DFT results

1T-HfTe2 (P-3m1) by r2SCAN+D4 => density 7.62 g/cm³, states at Fermi level 0.097 per eV per atom
SiH2Se (Cm) by r2SCAN+D4 => density 2.38 g/cm³, energy above competing phases 17 meV/atom
ZnCaSb2 (P21/m) by r2SCAN+rVV10 => density 5.71 g/cm³, cohesive energy 2.99 eV/atom, states at Fermi level 0.072 per eV per atom
La2YMn3P3O3 (Cmme) by r2SCAN meta-GGA => density 5.29 g/cm³, energy above competing phases 6 meV/atom, cohesive energy 5.58 eV/atom
TaOF3 (Cmcm) by r2SCAN+rVV10 => density 6.60 g/cm³, energy above competing phases -43 meV/atom, cohesive energy 6.21 eV/atom
fcc Ca (Fm-3m), -4.5% equibiaxial strain in (001) by DFT (PBEsol) => density 1.712 g/cm³, mean distance to the nearest neighbour 3.684 Å, shortest distance from Ca to its first shell of neighbours 3.684 Å, longest distance from Ca to its first shell of neighbours 3.872 Å, strain normal to the (001) plane 5.033 %; vs lab value: unstrained Ca (fc cubic, Fm-3m): density = 1.55 g/cm³ (293 K)
rhombohedral LaGaO3 (R-3c) by r2SCAN meta-GGA => density 7.23 g/cm³, energy above competing phases -15 meV/atom, cohesive energy 6.02 eV/atom; vs lab value: LaGaO3 (perovskite, Pnma): density = 7.208 g/cm³ (from unit-cell volume)
SrMn2O4 (P21/m) by r2SCAN+rVV10 => density 5.44 g/cm³, energy above competing phases 62 meV/atom, cohesive energy 5.34 eV/atom
Cd3Mg3ScLu (Pmm2) by r2SCAN meta-GGA => density 6.01 g/cm³, energy above competing phases 6 meV/atom, cohesive energy 2.31 eV/atom, states at Fermi level 0.34 per eV per atom
Os3W2V3 (P-4m2) by r2SCAN meta-GGA => density 15.77 g/cm³, energy above competing phases 69 meV/atom, cohesive energy 6.96 eV/atom, states at Fermi level 0.77 per eV per atom
La2Na2O2I5 (C2/m) by r2SCAN meta-GGA => density 4.83 g/cm³, energy above competing phases 33 meV/atom, cohesive energy 4.18 eV/atom
AgRhS2 (P-31m) by r2SCAN meta-GGA => density 6.12 g/cm³, energy above competing phases 36 meV/atom, cohesive energy 3.98 eV/atom
PtHg2I6 (P-1) by vdW-DF3-opt2 => density 7.36 g/cm³, energy above competing phases 64 meV/atom
Ni3NaO6 (C2/m) by r2SCAN+rVV10 => density 4.36 g/cm³, energy above competing phases -8 meV/atom, cohesive energy 4.50 eV/atom
paraelectric SbSI by optB86b-vdW => density 5.02 g/cm³; vs lab value: density = 5.33 g/cm³ (308 K, X-ray)
CdCsP (Cmcm) by r2SCAN+rVV10 => density 4.22 g/cm³, cohesive energy 2.23 eV/atom
AlCu2ScY (P42/mnm) by r2SCAN meta-GGA => density 5.16 g/cm³, energy above competing phases 54 meV/atom, cohesive energy 4.25 eV/atom, states at Fermi level 0.79 per eV per atom
1T-HfS2 (P-3m1) by r2SCAN+D4 => density 5.90 g/cm³, energy above competing phases -90 meV/atom; vs lab value: density = 6.03 g/cm³
RbCd(CO3)F (P-6) by r2SCAN meta-GGA => density 4.29 g/cm³, cohesive energy 4.62 eV/atom
ZnNiY (P-62m) by r2SCAN meta-GGA => density 6.69 g/cm³, energy above competing phases 12 meV/atom, cohesive energy 3.84 eV/atom, states at Fermi level 0.75 per eV per atom
Al2Ag3Mg (Immm) by r2SCAN meta-GGA => density 6.70 g/cm³, energy above competing phases 31 meV/atom, cohesive energy 3.01 eV/atom, states at Fermi level 0.19 per eV per atom
Al2CoLu (Cmcm) by DFT (PBE) => density 7.03 g/cm³, cohesive energy 4.55 eV/atom, states at Fermi level 0.72 per eV per atom
TlAuSe3 (C2/c) by r2SCAN+rVV10 => density 7.80 g/cm³, cohesive energy 2.99 eV/atom
RuCsF3 (Pm-3m) by r2SCAN meta-GGA => density 6.15 g/cm³, energy above competing phases 365 meV/atom, cohesive energy 3.91 eV/atom
WC-type ZrS (P-6m2) by HSEsol => density 5.95 g/cm³
ReO3 (Pmmm) by r2SCAN meta-GGA => density 7.07 g/cm³, energy above competing phases 31 meV/atom, cohesive energy 5.75 eV/atom, states at Fermi level 0.26 per eV per atom; vs lab value: ReO3 (Pm-3m): density = 7.43 g/cm³
TiScGe (I4/mmm) by DFT (PBE) => density 4.92 g/cm³, energy above competing phases 35 meV/atom, cohesive energy 5.06 eV/atom, states at Fermi level 1.34 per eV per atom
Ta2BaLi2O7 (I4/mmm) by r2SCAN meta-GGA => density 7.19 g/cm³, energy above competing phases 11 meV/atom, cohesive energy 6.44 eV/atom
Zn2Zr (P63/mmc) by r2SCAN meta-GGA => density 7.19 g/cm³, cohesive energy 3.23 eV/atom, states at Fermi level 0.259 per eV per atom; vs lab value: Zn2Zr (cubic, Fd-3m): density = 7.16 g/cm³
ZnMg4O5 (I4/m) by r2SCAN meta-GGA => density 4.30 g/cm³, energy above competing phases 17 meV/atom, cohesive energy 4.94 eV/atom
szomolnokite (FeSO4·H2O) (C2/c) by r2SCAN+U => density 3.07 g/cm³, energy above competing phases -21 meV/atom; vs lab value: density = 2.97 g/cm³ (monoclinic)
Cd3AsAt3 (Pm) by r2SCAN+rVV10 => density 6.47 g/cm³